Computed values

## Ag₆SeSF₂ [#1]
HSE06 with spin–orbit coupling results
undoped Seebeck coefficient with scattering by density of states (900 K): -667 μV/K

## PdNa₂H₂ [#139]
r2SCAN with spin–orbit coupling results
remark: The undoped crystal's own electrons and holes change the coefficient by 10 μV/K or more up to 10²⁰ per cm³ at 300 K, up to 10²¹ at 600 K and up to 10²¹ at 900 K, and the second set's often at heavier doping and lower temperature too. Those values, of which some even have their sign reversed, hang on the overlap, and on giving electrons and holes the same relaxation time. r2SCAN can close a real gap. HSE06 gives these bands no gap
undoped Seebeck coefficient with scattering by density of states (300 K): -15 μV/K
undoped Seebeck coefficient with scattering by density of states (600 K): -29 μV/K
undoped Seebeck coefficient with scattering by density of states (900 K): -40 μV/K

## SnPtSe [#29]
r2SCAN with spin–orbit coupling results
remark: The undoped crystal's own electrons and holes change the coefficient by 10 μV/K or more up to 10¹⁹ per cm³ at 600 K and up to 10²⁰ at 900 K, and the second set's often at heavier doping and lower temperature too. Those values, of which some even have their sign reversed, hang on the gap, and on giving electrons and holes the same relaxation time. r2SCAN usually makes a gap too narrow. HSE06 gives these bands a gap of 0.67 eV
undoped Seebeck coefficient with scattering by density of states (300 K): -693 μV/K
undoped Seebeck coefficient with scattering by density of states (600 K): -362 μV/K
undoped Seebeck coefficient with scattering by density of states (900 K): -241 μV/K

## Ag2GeTe3 [Cc]
HSE06 with spin–orbit coupling results
undoped Seebeck coefficient with scattering by density of states (300 K): -474 μV/K
undoped Seebeck coefficient with scattering by density of states (600 K): -245 μV/K
undoped Seebeck coefficient with scattering by density of states (900 K): -170 μV/K

## CdCu₂GeTe₃Se [#8]
r2SCAN with spin–orbit coupling results
remark: The undoped crystal's own electrons and holes change the coefficient by 10 μV/K or more up to 10¹⁹ per cm³ at 300 K, up to 10²⁰ at 600 K and up to 10²⁰ at 900 K, and the second set's often at heavier doping and lower temperature too. Those values, of which some even have their sign reversed, hang on the gap, and on giving electrons and holes the same relaxation time. r2SCAN usually makes a gap too narrow. HSE06 gives these bands a gap of 0.52 eV
undoped Seebeck coefficient with scattering by density of states (300 K): -101 μV/K
undoped Seebeck coefficient with scattering by density of states (600 K): -94 μV/K
undoped Seebeck coefficient with scattering by density of states (900 K): -78 μV/K

## MgBaSi [#62]
HSE06 with spin–orbit coupling results
undoped Seebeck coefficient with scattering by density of states (600 K): -157 μV/K
undoped Seebeck coefficient with scattering by density of states (900 K): -110 μV/K

## SrZn2P2 [P-3m1]
HSE06 with spin–orbit coupling results
undoped Seebeck coefficient with scattering by density of states (900 K): 210 μV/K

## AgTeO₃ [#11]
r2SCAN with spin–orbit coupling results
undoped Seebeck coefficient with scattering by density of states (900 K): -981 μV/K

## Sr₂BaTe₃ [#164]
r2SCAN with spin–orbit coupling results
undoped Seebeck coefficient with scattering by density of states (900 K): -270 μV/K

## Ag2MgSnTe4 [I-42m]
HSE06 with spin–orbit coupling results
undoped Seebeck coefficient with scattering by density of states (600 K): -525 μV/K
undoped Seebeck coefficient with scattering by density of states (900 K): -340 μV/K

## ordered ZnTe₀.₈Se₀.₂ [#156]
r2SCAN with spin–orbit coupling results
remark: The undoped crystal's own electrons and holes change the coefficient by 10 μV/K or more up to 10¹⁸ per cm³ at 900 K, and the second set's often at heavier doping and lower temperature too. Those values hang on the gap, and on giving electrons and holes the same relaxation time. r2SCAN usually makes a gap too narrow. HSE06 gives these bands a gap of 1.22 eV
undoped Seebeck coefficient with scattering by density of states (600 K): -487 μV/K
undoped Seebeck coefficient with scattering by density of states (900 K): -398 μV/K

## TeSe₂ [#164]
HSE06 with spin–orbit coupling results
undoped Seebeck coefficient with scattering by density of states (300 K): -254 μV/K
undoped Seebeck coefficient with scattering by density of states (600 K): -125 μV/K
undoped Seebeck coefficient with scattering by density of states (900 K): -86 μV/K

## DyNiSb [F-43m]
HSE06 results
undoped Seebeck coefficient with scattering by density of states (300 K): 658 μV/K
undoped Seebeck coefficient with scattering by density of states (600 K): 336 μV/K
undoped Seebeck coefficient with scattering by density of states (900 K): 223 μV/K

## AlAgTeSe [#24]
r2SCAN with spin–orbit coupling results
undoped Seebeck coefficient with scattering by density of states (900 K): -824 μV/K

## Ba2Mg2P3 [C2/m]
r2SCAN with spin–orbit coupling results
remark: The undoped crystal's own electrons and holes change the coefficient by 10 μV/K or more up to 10¹⁸ per cm³ at 600 K and up to 10¹⁹ at 900 K, and the second set's often at heavier doping and lower temperature too. Those values, of which some even have their sign reversed, hang on the gap, and on giving electrons and holes the same relaxation time. r2SCAN usually makes a gap too narrow. HSE06 gives these bands a gap of 0.94 eV
undoped Seebeck coefficient with scattering by density of states (300 K): -245 μV/K
undoped Seebeck coefficient with scattering by density of states (600 K): -202 μV/K
undoped Seebeck coefficient with scattering by density of states (900 K): -174 μV/K

## Zr₂HfSe₆ [#164]
r2SCAN with spin–orbit coupling results
remark: The undoped crystal's own electrons and holes change the coefficient by 10 μV/K or more up to 10¹⁸ per cm³ at 600 K and up to 10¹⁹ at 900 K, and the second set's often at heavier doping and lower temperature too. Those values hang on the gap, and on giving electrons and holes the same relaxation time. r2SCAN usually makes a gap too narrow. HSE06 gives these bands a gap of 0.82 eV
undoped Seebeck coefficient with scattering by density of states (300 K): 521 μV/K
undoped Seebeck coefficient with scattering by density of states (600 K): 256 μV/K
undoped Seebeck coefficient with scattering by density of states (900 K): 173 μV/K

## ZrSiTe (zirconium silicon telluride) [#129]
HSE06 with spin–orbit coupling results
undoped Seebeck coefficient with scattering by density of states (300 K): 3 μV/K
undoped Seebeck coefficient with scattering by density of states (600 K): 8 μV/K
undoped Seebeck coefficient with scattering by density of states (900 K): 12 μV/K

## Ba₂GeAs₂ [#14]
HSE06 with spin–orbit coupling results
undoped Seebeck coefficient with scattering by density of states (600 K): -54 μV/K
undoped Seebeck coefficient with scattering by density of states (900 K): -177 μV/K

## ordered Hf₀.₅Ti₀.₅Se₂ [#10]
r2SCAN with spin–orbit coupling results
remark: The undoped crystal's own electrons and holes change the coefficient by 10 μV/K or more up to 10¹⁹ per cm³ at 300 K, up to 10²⁰ at 600 K and up to 10²⁰ at 900 K, and the second set's often at heavier doping and lower temperature too. Those values hang on the overlap, and on giving electrons and holes the same relaxation time. r2SCAN can close a real gap. HSE06 gives these bands a gap of 0.27 eV
undoped Seebeck coefficient with scattering by density of states (300 K): 67 μV/K
undoped Seebeck coefficient with scattering by density of states (600 K): 61 μV/K
undoped Seebeck coefficient with scattering by density of states (900 K): 62 μV/K

## Pd₂BaP₂ [#123]
r2SCAN with spin–orbit coupling results
remark: The undoped crystal's own electrons and holes change the coefficient by 10 μV/K or more up to 10²¹ per cm³ at 300 K, up to 10²¹ at 600 K and up to 10²¹ at 900 K, and the second set's often at heavier doping and lower temperature too. Those values, of which some even have their sign reversed, hang on the overlap, and on giving electrons and holes the same relaxation time. r2SCAN can close a real gap
undoped Seebeck coefficient with scattering by density of states (300 K): -3 μV/K
undoped Seebeck coefficient with scattering by density of states (600 K): -11 μV/K
undoped Seebeck coefficient with scattering by density of states (900 K): -20 μV/K

## BiAsSe3 [R3m]
HSE06 with spin–orbit coupling results
undoped Seebeck coefficient with scattering by density of states (300 K): -646 μV/K
undoped Seebeck coefficient with scattering by density of states (600 K): -387 μV/K
undoped Seebeck coefficient with scattering by density of states (900 K): -263 μV/K

## Nb₃SnS₆ [#193]
r2SCAN with spin–orbit coupling results
remark: The undoped crystal's own electrons and holes change the coefficient by 10 μV/K or more up to 10²¹ per cm³ at 300 K, up to 10²¹ at 600 K and up to 10²¹ at 900 K, and the second set's often at heavier doping and lower temperature too. Those values hang on the overlap, and on giving electrons and holes the same relaxation time. r2SCAN can close a real gap. HSE06 gives these bands no gap
undoped Seebeck coefficient with scattering by density of states (300 K): 0 μV/K
undoped Seebeck coefficient with scattering by density of states (600 K): -2 μV/K
undoped Seebeck coefficient with scattering by density of states (900 K): -8 μV/K

## ordered AgGaTe₁.₅Se₀.₅ [#5]
r2SCAN with spin–orbit coupling results
remark: The undoped crystal's own electrons and holes change the coefficient by 10 μV/K or more up to 10¹⁸ per cm³ at 900 K, and the second set's often at heavier doping and lower temperature too. Those values hang on the gap, and on giving electrons and holes the same relaxation time. r2SCAN usually makes a gap too narrow. HSE06 gives these bands a gap of 1.11 eV
undoped Seebeck coefficient with scattering by density of states (600 K): -563 μV/K
undoped Seebeck coefficient with scattering by density of states (900 K): -373 μV/K

## ZnLaSbO [#129]
r2SCAN with spin–orbit coupling results
remark: The undoped crystal's own electrons and holes change the coefficient by 10 μV/K or more up to 10¹⁹ per cm³ at 300 K, up to 10²⁰ at 600 K and up to 10²⁰ at 900 K, and the second set's often at heavier doping and lower temperature too. Those values, of which some even have their sign reversed, hang on the gap, and on giving electrons and holes the same relaxation time. r2SCAN can close a real gap. HSE06 gives these bands a gap of 0.36 eV
undoped Seebeck coefficient with scattering by density of states (300 K): -84 μV/K
undoped Seebeck coefficient with scattering by density of states (600 K): -103 μV/K
undoped Seebeck coefficient with scattering by density of states (900 K): -108 μV/K

## TaN (tantalum(III) nitride) [#189]
r2SCAN with spin–orbit coupling results
remark: The undoped crystal's own electrons and holes change the coefficient by 10 μV/K or more up to 10²⁰ per cm³ at 300 K, up to 10²¹ at 600 K and up to 10²¹ at 900 K, and the second set's often at heavier doping and lower temperature too. Those values, of which some even have their sign reversed, hang on the overlap, and on giving electrons and holes the same relaxation time. r2SCAN can close a real gap. HSE06 gives these bands no gap
undoped Seebeck coefficient with scattering by density of states (300 K): 6 μV/K
undoped Seebeck coefficient with scattering by density of states (600 K): 13 μV/K
undoped Seebeck coefficient with scattering by density of states (900 K): 18 μV/K

## GaCuTeSe [#9]
HSE06 with spin–orbit coupling results
undoped Seebeck coefficient with scattering by density of states (900 K): -701 μV/K

## InAuO₂ [#166]
HSE06 with spin–orbit coupling results
undoped Seebeck coefficient with scattering by density of states (600 K): -776 μV/K
undoped Seebeck coefficient with scattering by density of states (900 K): -520 μV/K

## PbCdK₂ [#63]
r2SCAN with spin–orbit coupling results
remark: The undoped crystal's own electrons and holes change the coefficient by 10 μV/K or more up to 10¹⁸ per cm³ at 300 K, up to 10²⁰ at 600 K and up to 10²⁰ at 900 K, and the second set's often at heavier doping and lower temperature too. Those values, of which some even have their sign reversed, hang on the gap, and on giving electrons and holes the same relaxation time. r2SCAN usually makes a gap too narrow. HSE06 gives these bands a gap of 0.36 eV
undoped Seebeck coefficient with scattering by density of states (300 K): -376 μV/K
undoped Seebeck coefficient with scattering by density of states (600 K): -231 μV/K
undoped Seebeck coefficient with scattering by density of states (900 K): -192 μV/K

## Cd2TeSe [P3m1]
r2SCAN with spin–orbit coupling results
remark: The undoped crystal's own electrons and holes change the coefficient by 10 μV/K or more up to 10¹⁸ per cm³ at 600 K and up to 10¹⁹ at 900 K, and the second set's often at heavier doping and lower temperature too. Those values, of which some even have their sign reversed, hang on the gap, and on giving electrons and holes the same relaxation time. r2SCAN usually makes a gap too narrow. HSE06 gives these bands a gap of 0.78 eV
undoped Seebeck coefficient with scattering by density of states (300 K): -735 μV/K
undoped Seebeck coefficient with scattering by density of states (600 K): -384 μV/K
undoped Seebeck coefficient with scattering by density of states (900 K): -264 μV/K

## ZnGeSe₂ [#156]
r2SCAN with spin–orbit coupling results
undoped Seebeck coefficient with scattering by density of states (600 K): -809 μV/K
undoped Seebeck coefficient with scattering by density of states (900 K): -472 μV/K

## In₂TeSe₂ [#12]
HSE06 with spin–orbit coupling results
undoped Seebeck coefficient with scattering by density of states (600 K): -666 μV/K
undoped Seebeck coefficient with scattering by density of states (900 K): -388 μV/K

## Pd₃Cs₂S₄ [#69]
r2SCAN with spin–orbit coupling results
remark: The undoped crystal's own electrons and holes change the coefficient by 10 μV/K or more up to 10¹⁸ per cm³ at 900 K, and the second set's often at heavier doping and lower temperature too. Those values hang on the gap, and on giving electrons and holes the same relaxation time. r2SCAN usually makes a gap too narrow. HSE06 gives these bands a gap of 2.35 eV
undoped Seebeck coefficient with scattering by density of states (900 K): -627 μV/K